Calculated properties

| crystal | space group | functional | absorption cross section per unit volume of a small sphere in water from 400 to 700 nm [μm²/μm³] | absorption cross section per unit volume of a small sphere in water from 700 to 1350 nm [μm²/μm³] |
|---|---|---|---|---|
| CaPd7Te2 | I4/mmm | r²SCAN | 20 | 7.4 |
| ordered LaPd2In0.5Al0.5 | P-3m1 | r²SCAN | 24 | 6.1 |
| Ni3As2Se2 | C2/m | r²SCAN | 17 | 4.0 |
| ScHf2Ru3 | P4/mmm | r²SCAN | 11 | 6.2 |
| RhPd2Sb6 | P-31m | r²SCAN | 11 | 3.5 |
| PrPd2Si2 | I4/mmm | r²SCAN | 26 | 6.1 |
| TaO (tantalum monoxide) | Pm-3m | r²SCAN | 17 | 7.9 |
| La2MgNi4Sn3 | P-4m2 | r²SCAN | 22 | 7.3 |
| Mg2AgGa9 | P4/mmm | r²SCAN | 4.4 | 0.85 |
| beta-Au7Ga2 | - | r²SCAN | 18 | 2.9 |
| Mg2Ag5Au | Pbam | r²SCAN | 28 | 0.73 |
| LaNiSi | P213 | r²SCAN | 18 | 3.9 |
| Sr2Ir3PdSi4 | P-4m2 | r²SCAN | 27 | 4.4 |
| SrLa3Ge8 | P-4m2 | r²SCAN | 17 | 5.0 |
| PtVSe5 | Cmcm | r2SCAN+rVV10 | 11 | 5.3 |
| ZrTiGa | P4/nmm | r²SCAN | 16 | 5.8 |
| SrHfSb2 | R-3m | r2SCAN+rVV10 | 15 | 5.0 |
| CaNi2Cu10 | Fmmm | r²SCAN | 20 | 4.3 |
| Hf2ZrP | Cmcm | r²SCAN | 14 | 4.4 |
| V4C2P | Cmcm | r²SCAN | 15 | 3.8 |
| CaPd5P2 | Immm | r²SCAN | 22 | 7.6 |
| LiRh2Ga | Fm-3m | r²SCAN | 23 | 4.4 |
| BaRh | Pnma | r²SCAN | 14 | 4.1 |
| BaLaIr4Ge4 | P4/mmm | r²SCAN | 15 | 6.3 |
| TaVS | P21/c | r²SCAN | 11 | 4.2 |
| CaPt2GaSn | P4/nmm | r²SCAN | 30 | 4.7 |
| SrGa6 | P4/mmm | r²SCAN | 11 | 3.5 |
| TiCoIrGe | I-4m2 | r²SCAN | 8.3 | 2.7 |
| ScTiNiCu | F-43m | r²SCAN | 18 | 8.3 |
| Ag4InGa2 | Cmmm | r²SCAN | 12 | 2.9 |
| VFeRuAl | F-43m | r²SCAN | 5.1 | 0.83 |
| CaPtZn2 | Pnma | r²SCAN | 22 | 5.6 |